DFT results

Calculations on Li8NbO6 (P-1) with r2SCAN yield a minimum lithium–oxygen bond distance d_min of 1.86 angstrom and a minimum niobium–oxygen bond distance d_min of 2.01 angstrom.
Calculations on Mg4Cu2Zn3 (C2/m) with r2SCAN yield a minimum copper–zinc bond distance d_min of 2.51 angstrom and a minimum magnesium–copper bond distance d_min of 2.60 angstrom.
Calculations on CaNi5 (Imma) with r2SCAN yield a distance between nearest nickel atoms of 2.40 angstrom and a minimum calcium–nickel bond distance d_min of 2.82 angstrom.
With r2SCAN, we obtain for Rh4HfMgSc2 (R-3m) a minimum hafnium–rhodium bond distance d_min of 2.70 angstrom, a minimum scandium–rhodium bond distance d_min of 2.71 angstrom and a minimum magnesium–rhodium bond distance d_min of 2.79 angstrom.
With r²SCAN+rVV10, we obtain for TlCuScCl6 (C2) a minimum copper–chlorine bond distance d_min of 2.29 angstrom, a minimum scandium–chlorine bond distance d_min of 2.41 angstrom and a minimum thallium–chlorine bond distance d_min of 3.11 angstrom.
With r2SCAN, we obtain for Pt5MgScSi2 (P4/mmm) a distance between nearest silicon atoms of 2.28 angstrom, a minimum platinum–silicon bond distance d_min of 2.35 angstrom, a minimum magnesium–platinum bond distance d_min of 2.84 angstrom and a minimum scandium–silicon bond distance d_min of 3.06 angstrom.
Calculations on Au12Mg3Sc (P4/mmm) with r2SCAN yield a minimum magnesium–gold bond distance d_min of 2.89 angstrom, a distance between nearest gold atoms of 2.90 angstrom and a minimum scandium–gold bond distance d_min of 2.92 angstrom.
With r²SCAN+rVV10, we obtain for HfBaTe3 (Pnma) a minimum hafnium–tellurium bond distance d_min of 2.79 angstrom and a minimum barium–tellurium bond distance d_min of 3.51 angstrom.
With r2SCAN, we obtain for Sn4InCa5 (P4/mmm) a minimum calcium–tin bond distance d_min of 3.34 angstrom and a minimum calcium–indium bond distance d_min of 3.40 angstrom.
Calculations on HfGeBr6 (C2/m) with r²SCAN+rVV10 yield a minimum hafnium–bromine bond distance d_min of 2.59 angstrom and a minimum germanium–bromine bond distance d_min of 2.76 angstrom.
With r2SCAN, we obtain for Sc6GeSe3S2 (C2/m) a minimum scandium–sulfur bond distance d_min of 2.62 angstrom, a minimum scandium–germanium bond distance d_min of 2.63 angstrom and a minimum scandium–selenium bond distance d_min of 2.77 angstrom.
Calculations on Cr2Hf (Fd-3m) with r2SCAN yield a distance between nearest chromium atoms of 2.55 angstrom and a minimum hafnium–chromium bond distance d_min of 2.99 angstrom.
With r2SCAN, we obtain for ordered Ba0.5Sr1.5In (Pmc21) a minimum strontium–indium bond distance d_min of 3.39 angstrom and a minimum barium–indium bond distance d_min of 3.66 angstrom.
With r2SCAN, we obtain for Zn12CuTi3 (P4/mmm) a minimum copper–zinc bond distance d_min of 2.59 angstrom, a distance between nearest zinc atoms of 2.59 angstrom and a minimum titanium–zinc bond distance d_min of 2.71 angstrom.
Calculations on CrRh3Pt12 (P4/mmm) with r2SCAN yield a minimum chromium–platinum bond distance d_min of 2.75 angstrom, a distance between nearest platinum atoms of 2.75 angstrom and a minimum rhodium–platinum bond distance d_min of 2.76 angstrom.
Calculations on NpYLi2F8 (I-4) with r²SCAN+U yield a minimum lithium–fluorine bond distance d_min of 1.89 angstrom, a minimum yttrium–fluorine bond distance d_min of 2.25 angstrom and a minimum neptunium–fluorine bond distance d_min of 2.38 angstrom.
Calculations on CuNi2Co (R3m) with r2SCAN yield a minimum cobalt–nickel bond distance d_min of 2.46 angstrom and a distance between nearest copper atoms of 2.47 angstrom.
Calculations on UTl2Cl4F2 (C2/m) with r²SCAN+rVV10 yield a minimum uranium–fluorine bond distance d_min of 2.07 angstrom, a minimum uranium–chlorine bond distance d_min of 2.68 angstrom and a minimum thallium–fluorine bond distance d_min of 2.88 angstrom.
With r²SCAN+rVV10, we obtain for KAg2AsCl6 (R3) a minimum arsenic–chlorine bond distance d_min of 2.41 angstrom, a minimum silver–chlorine bond distance d_min of 2.58 angstrom and a minimum potassium–chlorine bond distance d_min of 3.03 angstrom.
Calculations on OsCuF7 (Imma) with r²SCAN+U yield a minimum copper–fluorine bond distance d_min of 1.85 angstrom and a minimum osmium–fluorine bond distance d_min of 1.86 angstrom.
Calculations on TiGeVO6 (P42nm) with r²SCAN+U yield a minimum germanium–oxygen bond distance d_min of 1.89 angstrom, a minimum titanium–oxygen bond distance d_min of 1.90 angstrom and a minimum vanadium–oxygen bond distance d_min of 1.91 angstrom.
With r2SCAN, we obtain for Hf6NiSn2 (P-62m) a minimum hafnium–nickel bond distance d_min of 2.58 angstrom and a minimum hafnium–tin bond distance d_min of 2.98 angstrom.
Calculations on AlAuY2 (Amm2) with r2SCAN yield a minimum gold–aluminum bond distance d_min of 2.78 angstrom, a minimum yttrium–aluminum bond distance d_min of 3.07 angstrom and a minimum yttrium–gold bond distance d_min of 3.07 angstrom.
With r²SCAN+rVV10, we obtain for zinc-blende AgI a minimum silver–iodine bond distance d_min of 2.82 angstrom.
With r2SCAN, we obtain for In2Ca8Si (Immm) a minimum calcium–silicon bond distance d_min of 2.98 angstrom, a minimum calcium–indium bond distance d_min of 3.36 angstrom and a distance between nearest calcium atoms of 3.39 angstrom.
With r²SCAN+U, we obtain for PuHg2F4 (C2/m) a minimum plutonium–fluorine bond distance d_min of 2.15 angstrom and a minimum mercury–fluorine bond distance d_min of 2.83 angstrom.
With r2SCAN, we obtain for K2GeSi6O15 (Cc) a minimum silicon–oxygen bond distance d_min of 1.58 angstrom, a minimum germanium–oxygen bond distance d_min of 1.86 angstrom and a minimum potassium–oxygen bond distance d_min of 2.66 angstrom.
Calculations on GaZn2Mn (P4/mmm) with r2SCAN yield a minimum manganese–gallium bond distance d_min of 2.67 angstrom and a distance between nearest zinc atoms of 2.67 angstrom.
Calculations on Zn2Fe7O12 (I41/amd) with r²SCAN+U yield a minimum zinc–oxygen bond distance d_min of 1.97 angstrom and a minimum iron–oxygen bond distance d_min of 1.99 angstrom.
With r²SCAN+U+rVV10, we obtain for VAl2Br8 (C2/m) a minimum aluminum–bromine bond distance d_min of 2.26 angstrom and a minimum vanadium–bromine bond distance d_min of 2.65 angstrom.
With r²SCAN+rVV10, we obtain for ScAc3Rb4S8 (R-3m) a minimum scandium–sulfur bond distance d_min of 2.72 angstrom, a minimum actinium–sulfur bond distance d_min of 2.96 angstrom and a minimum rubidium–sulfur bond distance d_min of 3.31 angstrom.
Calculations on Ga12Mo (Im-3m) with r2SCAN yield a distance between nearest gallium atoms of 2.71 angstrom and a minimum molybdenum–gallium bond distance d_min of 2.76 angstrom.